Simulation summary

- Mn2CoSi3 (manganese cobalt silicide) (P2_1, No. 4): r2SCAN (remark: the magnetic order is undecided) maximum magnetic moment on an individual atom 2.22 μB, volume magnetization μ_0M 0.00 T, unsigned degree of spin polarisation at E_F 0.00 %, min(E_non-FM) − E_FM -1 meV per magnetic atom
- Zn3BeO4 (zinc beryllium oxide) (Pmn2_1, No. 31), interstitial H atom (H(i)): DD-RSH-CAM E(+/−) - E_VBM 4.54 eV, E_CBM - E(+/−) 0.54 eV
- SrCa2Rh (Cmcm): r2SCAN mean atoms-in-molecules (AIM) charge on Sr 1.05 e, mean atoms-in-molecules (AIM) charge on Ca 0.91 e, mean atoms-in-molecules (AIM) charge on Rh -2.86 e
- Zr3As4 (I-43d): HISS calculated electronic band gap 0.00 eV
- RbBSe3 (P2_1/c, No. 14), interstitial H atom (H(i)): HSE06 E(+/0) - E_VBM 0.81 eV, E_CBM - E(+/0) 1.69 eV, E(0/−) - E_VBM 0.85 eV, E_CBM - E(0/−) 1.65 eV
- TlSe-type TlInS2 (I4/mcm), temperature: 300, grain: 20, mass of: Tl, mass: 60.0: Boltzmann equation in r2SCAN+rVV10, with Tl's mass set to 60 average phonon linewidth-to-frequency ratio at 300 K from the r2SCAN Boltzmann transport equation with the mass of one element modified 8.04 %
- film of Fm-3m Co2FeAl(110) on Pnma P2O5(100): r2SCAN+rVV10 with HSE06 band edges (remark: this method failed a lab check: a barrier's change between two metals on one substrate) n-type Schottky barrier height 0.85 eV, p-type Schottky barrier height 6.76 eV
- calcite-type indium borate: r2SCAN elastic stiffness c44 72.46 GPa, maximum zone-centre phonon frequency ω_max of the modelled cell 1226 cm⁻¹, Hill-averaged Poisson ratio 0.307, longitudinal sound speed in the polycrystalline material 7.112 km s⁻¹, polycrystalline transverse sound velocity 3.754 km s⁻¹, elastic-constant Debye temperature T_D 570.0 K
- intermetallic V5Cr4Rh (P4/mmm, No. 123): r2SCAN rhodium site moment 0.04 μB
- Al3B3N3SbP2 (P31m, No. 157), (0001) plane strained biaxially by -0.75%: HSE06 strong-absorption onset (α = 10 μm⁻¹) 3.354 eV, R(589 nm) 22.77 %, n(589 nm) 2.825, imaginary refractive index (589 nm) 0.053, n(193 nm) 2.471, imaginary refractive index (193 nm) 1.651
- TbLuCu2O2Se2 (P4mm, No. 99): r2SCAN shifted to the HSE06 gap n(E ⊥ c) at 589 nm 2.86, n (E ∥ c, λ = 589 nm) 2.70
- VCo2Ir (P4/mmm): r2SCAN atomic volume 12.0 Å^3/atom